{"formula": "AlGaP2", "sg": "Pmmn", "xc": "DFT (LDA)", "unit cell volume [Å³]": 128.2, "number of formula units Z": 2, "volume per atom [Å³]": 16.03}
{"formula": "Ni3Cd2Sn2", "sg": "C2/m", "xc": "PET-OMat-S (machine-learned potential)", "unit cell volume (Z = 2) [Å³]": 253.4}
{"formula": "VGe2", "sg": "P6222", "xc": "r2SCAN+rVV10", "unit cell volume [Å³]": 128.6, "number of atoms in the cell": 9, "volume per atom [Å³]": 14.29}
{"formula": "Gd3Ta2N6", "sg": "I4/mmm", "xc": "DFT-r2SCAN", "unit cell volume (22 atoms) [Å³]": 308.0}
{"formula": "NbNS", "sg": "P213", "xc": "r2SCAN+rVV10", "unit cell volume (12 atoms) [Å³]": 170.6, "volume per atom [Å³]": 14.22}
{"formula": "AgCu2BiF8", "sg": "I-4", "xc": "DFT-r2SCAN", "unit cell volume (24 atoms) [Å³]": 320.2}
{"formula": "Mo2IrNi", "sg": "P4/mmm", "xc": "DFT-PBEsol", "unit cell volume [Å³]": 54.73, "number of formula units Z": 1, "volume per atom [Å³]": 13.68}
{"formula": "Ta2RuNiSi2", "sg": "R-3m", "xc": "DFT-PBEsol", "unit cell volume (hexagonal axes) [Å³]": 292.2, "number of atoms in the cell": 18}
{"formula": "SrGeO3", "sg": "P212121", "xc": "DFT-r2SCAN", "unit cell volume [Å³]": 299.8, "number of formula units Z": 4}
{"formula": "RbLiAmO3", "sg": "Cmcm", "xc": "DFT-r2SCAN", "unit cell volume (Z = 4) [Å³]": 383.0, "volume per atom [Å³]": 15.96}
{"formula": "Ba4TeSeAt2", "sg": "P2/m", "xc": "r2SCAN+rVV10", "unit cell volume [Å³]": 335.9, "number of formula units Z": 1}
{"formula": "La2FeReN5", "sg": "P4/mcc", "xc": "DFT-r2SCAN", "unit cell volume (18 atoms) [Å³]": 231.7}
{"formula": "Sr4MgTi3O10", "sg": "Cm", "xc": "DFT-PBEsol", "unit cell volume (Z = 2) [Å³]": 511.2}
{"formula": "LaAgIn5", "sg": "P4/mmm", "xc": "PET-MAD-S 1.6 (machine-learned potential)", "unit cell volume (7 atoms) [Å³]": 179.5}
{"formula": "BeHg3Zn2Se6", "sg": "Cm", "xc": "DFT-PBEsol", "unit cell volume [Å³]": 589.5, "number of formula units Z": 2}
{"formula": "Na2PdC2", "sg": "P-3m1", "xc": "PET-MAD-S 1.6+D3(BJ) (machine-learned potential)", "unit cell volume [Å³]": 86.69, "number of formula units Z": 1, "volume per atom [Å³]": 17.34}
{"formula": "TiNbRh6Tl4", "sg": "Cmmm", "xc": "PET-MAD-S 1.6 (machine-learned potential)", "unit cell volume [Å³]": 415.3, "number of atoms in the cell": 24, "volume per atom [Å³]": 17.30}
{"formula": "α-Mg3Sb2", "xc": "DFT (LDA)", "unit cell volume (Z = 1) [Å³]": 124.6, "volume per atom [Å³]": 24.93}
{"formula": "Na2TaNbO6", "sg": "R-3", "xc": "DFT-PBE", "unit cell volume (hexagonal axes) [Å³]": 365.9, "number of atoms in the cell": 30}
{"formula": "211 MAX phase V2AlC", "xc": "PBE+D3", "unit cell volume (8 atoms) [Å³]": 92.48}
{"formula": "Bi3S3Te2", "sg": "I4/mmm", "xc": "r2SCAN+D3(BJ)", "unit cell volume (32 atoms) [Å³]": 856.6, "volume per atom [Å³]": 26.77}
{"formula": "La2Sc2BiSb", "sg": "I4mm", "xc": "DFT-HSE06", "unit cell volume [Å³]": 350.3, "number of formula units Z": 2}
{"formula": "Si", "xc": "optB86b-vdW", "unit cell volume (8 atoms) [Å³]": 162.4}
{"formula": "VRh2Sn", "sg": "I4/mmm", "xc": "optPBE-vdW", "unit cell volume (8 atoms) [Å³]": 124.2}